Simulation summary

* Sr2LaNbO6 (I4/m, No. 87): DFT-HSE06 volume of the conventional unit cell 302.3 Å³, number of atoms in the cell 20, volume per atom 15.11 Å³
* Ga3P2As (P3m1, No. 156): GFN1-xTB (tight binding) cell volume V 137.8 Å³, number of atoms in the cell 6
* NiSn2O5 (P-1, No. 2): r2SCAN+U+rVV10 cell volume (Z = 2) 181.8 Å³
* Rb10MnGa3Al6O20(OH)4 (P1, No. 1): r2SCAN+rVV10 volume of the unit cell (48 atoms) 714.2 Å³
* W2TeS6O3 (Cmmm, No. 65): DFT-PBEsol cell volume V 538.5 Å³, number of atoms in the cell 24, volume per atom 22.44 Å³
* La3Fe2N3P2 (I4/mmm, No. 139): DFT-PBEsol cell volume (20 atoms) 298.9 Å³, volume per atom 14.95 Å³
* indium(I) bromide (Cmcm, No. 63): DFT (LDA) unit cell volume (Z = 4) 232.8 Å³
* CsKS3 (Cmc21, No. 36): r2SCAN+rVV10 cell volume V 595.8 Å³, number of formula units Z 4
* SnGe12Si (R3m, No. 160): DFT-PBEsol unit cell volume (hexagonal axes, Z = 3) 982.9 Å³, volume per atom 23.40 Å³
* Mn3FeB2C2 (Pm, No. 6): MACE-MPA-0 (machine-learned potential) (remark: doubtful: it relaxed to a cell whose proportions differ from the given one's by over 8%) volume of the conventional unit cell (Z = 1) 59.03 Å³
* Mg2Hg2Se3Te (R3m, No. 160): vdW-DF3-opt2 cell volume V (hexagonal axes) 714.7 Å³, number of formula units Z 3
* CsRb3Gd4O8 (R-3m, No. 166): DFT-r2SCAN unit cell volume (hexagonal axes, 48 atoms) 868.9 Å³